Within DFT-r2SCAN, V2TiHfGe2 [I4mm] is found to have a unit-cell volume of 188.9 Å³, a number of atoms in the cell of 12 and a volume per atom of 15.74 Å³.